Calculated properties

## orthorhombic SrCr2O4 (Pnma)
DFT (r2SCAN) results
cell volume V (Z = 4): 305.2 Å³
volume per atom: 10.90 Å³